Calculated properties

Crystal	Space group	Case	Functional	Lowest Γ-point phonon frequency excluding acoustic modes (imaginary reported as negative) [cm-1]
HgZn2SeTe2	Imm2	-0.5% uniaxial strain along [010]	Stillinger-Weber (force field)	55.12